Crystal, Symmetry, System, Method, Result
La6RhO12, R-3, -, r²SCAN, rms atomic displacement of lanthanum per Cartesian direction at 298 K 0.074 Å; rms atomic displacement of rhodium per Cartesian direction at 298 K 0.062 Å; rms atomic displacement of oxygen per Cartesian direction at 298 K 0.090 Å
CSiV2, P6_3/mmc, -, linear response in r2SCAN, electron-phonon coupling parameter λ_el-ph 0.28
AgTlO2, R-3m, +3.6% biaxial strain in the (11-20) plane, LDA, "near-Fermi-level density of states (DOS, window half-width ≈ 0.2 eV) 0.221 states/eV per atom; avg. Fermi velocity v_F 2.482 10⁵ m/s; energy relative to the unstrained structure 23.89 meV atom⁻¹; average in-plane normal stress (+ tensile, − compressive) 6.710 GPa"
SrPtAuAl5, Imm2, "(103) surface, ending in Pt over 2 Al", r²SCAN, work function 4.00 eV